Simulation summary

When Ni3Si (Pm-3m) is calculated with DFT (PBEsol), the unit cell volume is 41.66 Å³ and the number of atoms in the cell is 4.